DFT results

With r2SCAN, we obtain for Ce2AgS4 (cerium silver sulfide) (Fdd2) a unit-cell volume (56 atoms) of 1311 Å³ and a volume per atom of 23.41 Å³.

Calculations on Ca2N2Br (C2/c) with r2SCAN yield a unit-cell volume (20 atoms) of 362.2 Å³ and a volume per atom of 18.11 Å³.

With r2SCAN+D4, we obtain for AgAl3P2Se2 (P-4m2) a unit-cell volume of 177.9 Å³, a number of formula units Z of 1 and a volume per atom of 22.24 Å³.

With r2SCAN+U, we obtain for RhVO4 (rhodium orthovanadate) (I4_1md) a unit-cell volume (Z = 4) of 243.1 Å³.

With PW91, we obtain for MgCd2Se3 (magnesium cadmium selenide) (P3m1) a unit-cell volume (6 atoms) of 170.7 Å³ and a volume per atom of 28.46 Å³.

With r2SCAN+rVV10, we obtain for Cd2P3Cl (C2/c) a unit-cell volume of 532.6 Å³ and a number of formula units Z of 4.

Calculations on Hf3TaBi2As2 (P3m1) with optB88-vdW yield a unit-cell volume of 180.2 Å³ and a number of atoms in the cell of 8.

Calculations on NaCl-type lanthanum monoantimonide with revPBE+D3 yield a unit-cell volume of 267.0 Å³ and a number of formula units Z of 4.

With PBEsol, we obtain for HfTiN2 (hafnium titanium nitride) (Pmma) a unit-cell volume of 83.70 Å³ and a number of formula units Z of 2.

Calculations on CdZnTe2 (P-4m2) with PBEsol yield a unit-cell volume of 123.0 Å³ and a number of atoms in the cell of 4.

With PBEsol, we obtain for the Mo-V-Co compound Mo4VCo5 (P4/mmm) a unit-cell volume of 122.6 Å³ and a number of formula units Z of 1.

Calculations on Sc3ZnO (scandium zinc oxide) (Pm-3m) with r2SCAN yield a unit-cell volume of 82.10 Å³ and a number of atoms in the cell of 5.

With PET-MAD-S 1.6 (machine-learned potential), we obtain for AlB2N2P (I-4m2) a unit-cell volume of 112.7 Å³, a number of formula units Z of 2 and a volume per atom of 9.388 Å³.

With r2SCAN+U, we obtain for AgZnCrF6 (silver zinc chromium fluoride) (P-31c) a unit-cell volume of 246.4 Å³, a number of atoms in the cell of 18 and a volume per atom of 13.69 Å³.

With PET-OMat-S (machine-learned potential), we obtain for HfCo3Si4 (hafnium cobalt silicide) (Pm) (remark: doubtful: it relaxed to a cell whose proportions differ from the given one's by over 8%) a unit-cell volume (Z = 1) of 108.5 Å³ and a volume per atom of 13.56 Å³.

Calculations on quaternary Heusler MnCoNiAl with PBEsol yield a unit-cell volume (Z = 4) of 183.9 Å³ and a volume per atom of 11.49 Å³.

With PBEsol, we obtain for the La-Ru-Cu-Au compound La4RuCu2Au (Pmm2) a unit-cell volume of 194.9 Å³ and a number of formula units Z of 1.

With HSE06, we obtain for CsRb2Na3P2 (cesium rubidium sodium phosphide) (R-3m) a unit-cell volume (hexagonal axes) of 873.2 Å³ and a number of formula units Z of 3.

With PBEsol, we obtain for Pb3Hg2S4Se (R3m) a unit-cell volume (hexagonal axes) of 717.4 Å³, a number of formula units Z of 3 and a volume per atom of 23.91 Å³.

With PET-OMat-S (machine-learned potential), we obtain for the Fe-Co-Ga compound Fe4CoGa5 (P4/mmm) a unit-cell volume (10 atoms) of 120.8 Å³.

With r2SCAN+rVV10, we obtain for Cs3Au5Te4 (cesium gold telluride) (C2/m) a unit-cell volume (24 atoms) of 927.4 Å³ and a volume per atom of 38.64 Å³.

With r2SCAN, we obtain for LiHS (Ama2) a unit-cell volume of 188.6 Å³, a number of atoms in the cell of 12 and a volume per atom of 15.72 Å³.

With PBEsol, we obtain for the Fe-Co-Pd-Ni compound FeCoPdNi (Pmmm) a unit-cell volume (Z = 1) of 47.08 Å³.

Calculations on Sr2Mn2O5 (strontium manganese oxide) (Amm2) with r2SCAN+U yield a unit-cell volume of 486.7 Å³, a number of formula units Z of 4 and a volume per atom of 13.52 Å³.

With r2SCAN, we obtain for Bi2Cu7S7 (bismuth copper sulfide) (Cm) a unit-cell volume (Z = 2) of 605.8 Å³ and a volume per atom of 18.93 Å³.

Calculations on TaNbAs2 (Imm2) with optPBE-vdW yield a unit-cell volume of 143.5 Å³ and a number of formula units Z of 2.

Calculations on C3H12BN (borane trimethylamine complex) (R3m) with r2SCAN+rVV10 yield a unit-cell volume (hexagonal axes, 51 atoms) of 388.1 Å³.

Calculations on YBiOS2 (Ima2) with LDA yield a unit-cell volume of 393.6 Å³ and a number of atoms in the cell of 20.

With r2SCAN, we obtain for KMgSbCl6 (P312) a unit-cell volume of 267.4 Å³ and a number of atoms in the cell of 9.

Calculations on CsSrBi (Pnma) with r2SCAN yield a unit-cell volume of 558.0 Å³, a number of formula units Z of 4 and a volume per atom of 46.50 Å³.

Calculations on ScInSSe (R3m) with SevenNet-0 (machine-learned potential) yield a unit-cell volume (hexagonal axes, 12 atoms) of 298.0 Å³ and a volume per atom of 24.83 Å³.

Calculations on MgTaCoB6 (magnesium tantalum cobalt boride) (Pmma) with r2SCAN yield a unit-cell volume of 158.6 Å³ and a number of formula units Z of 2.